HSE predicts that SrCu3O4 (Cmmm) has a volume of the unit cell of 215.5 Å³, a number of atoms in the cell of 16 and a volume per atom of 13.47 Å³.

r²SCAN gives MgAu4As2 (R-3m, #166) a unit-cell volume (hexagonal axes, 21 atoms) of 536.1 Å³.

r²SCAN predicts that NiSi (Pmmn, #59) has a unit cell volume of 45.26 Å³ and a number of atoms in the cell of 4.

GGA-PBEsol gives Co2Ga3 (P-4c2, #116) a volume of the unit cell (20 atoms) of 264.5 Å³.

SevenNet-0 (machine-learned potential) predicts that NbPd (P4/mmm, #123) has a unit cell volume of 33.11 Å³, a number of formula units Z of 1 and a volume per atom of 16.55 Å³.

r2SCAN+rVV10 predicts that Hg2CdBe3Te6 (I-42d, #122) has a unit cell volume (Z = 4) of 1330 Å³ and a volume per atom of 27.71 Å³.

PET-MAD-S 1.6 (machine-learned potential) predicts that LiZrRhGe (F-43m, #216) has a volume of the conventional unit cell (16 atoms) of 244.3 Å³ and a volume per atom of 15.27 Å³.

LDA+U predicts that CsPuCO5 (P6_3/mmc, #194) has a cell volume V (16 atoms) of 247.5 Å³ and a volume per atom of 15.47 Å³.

HSE gives Au3Cu (Pmmn, #59) a volume of the conventional unit cell (Z = 2) of 130.7 Å³.

r2SCAN+U gives Y2CrVO8 (F222, #22) a cell volume V of 635.5 Å³, a number of atoms in the cell of 48 and a volume per atom of 13.24 Å³.

optB88-vdW gives RhClIBr (C2) a unit cell volume (16 atoms) of 453.6 Å³ and a volume per atom of 28.35 Å³.

r²SCAN predicts that Sc2SnTe4 (C2/m, #12) has a volume of the unit cell of 454.3 Å³ and a number of atoms in the cell of 14.

WC gives Zr3TiC2Pb2 (P3m1, #156) a unit cell volume of 141.0 Å³ and a number of formula units Z of 1.

GFN1-xTB (tight binding) predicts that Al3P2As (Immm, #71) has a unit-cell volume (Z = 2) of 203.1 Å³.

r²SCAN predicts that RbBF4 (P4/nbm, #125) has a conventional cell volume (Z = 2) of 185.2 Å³.

MACE-MPA-0 (machine-learned potential) gives SbGaN2 (R3m, #160) a cell volume V (hexagonal axes) of 208.2 Å³ and a number of formula units Z of 3.

r²SCAN predicts that MgHg3Se4 (I-42m, #121) has a cell volume of 458.9 Å³, a number of atoms in the cell of 16 and a volume per atom of 28.68 Å³.

r²SCAN predicts that Pt2CuZn (Pmmm) has a volume of the conventional unit cell (4 atoms) of 55.17 Å³.

Stillinger-Weber (force field) gives Hg2Zn3S4Se (Cm, #8) a cell volume of 449.2 Å³ and a number of formula units Z of 2.

r²SCAN predicts that CsAgF3 (I4/mcm, #140) has a unit cell volume (Z = 4) of 349.4 Å³.

N12 predicts that MgSc2InN (P4/mmm, #123) has a unit-cell volume (Z = 1) of 83.72 Å³.

r²SCAN predicts that YbCdGe (P-62m, #189) has a conventional cell volume (9 atoms) of 200.2 Å³.

r²SCAN gives YPd4Zn8 (I4/mmm) a cell volume (26 atoms) of 407.7 Å³ and a volume per atom of 15.68 Å³.

r2SCAN+rVV10 predicts that C12H16AgBF4N4O2 (P-4) has a conventional cell volume of 404.4 Å³, a number of atoms in the cell of 40 and a volume per atom of 10.11 Å³.